orthorhombic W₄Rb₄O₁₃ in Cmcm
functional: DFT-r2SCAN
volume: 14 Å³ per atom

tetragonal Ni₄Nb in I4/m
functional: DFT-PBEsol
volume: 12 Å³ per atom

monoclinic TiCuLa₂O₆ in P2₁/c
functional: r²SCAN+U
volume: 12 Å³ per atom

Sr4ZrPb3O12 in P-1
functional: DFT-PBEsol
volume: 14 Å³ per atom

tetragonal Sn₅GaIn₈ in I4̄
functional: DFT-r2SCAN
volume: 27 Å³ per atom

orthorhombic AuPdLaCa in Amm2
functional: DFT-PBEsol
volume: 25 Å³ per atom

monoclinic CsV₃O₁₉P₅ in Cm
functional: r²SCAN+U
volume: 14 Å³ per atom

CdGa4Sb4Se in R3m
functional: r²SCAN+rVV10
volume: 28 Å³ per atom